Calculated properties

| crystal | symmetry | theory | computed band-gap energy [eV] |
|---|---|---|---|
| Tl5GaS4 | P-1 | HSE06 | 1.55 |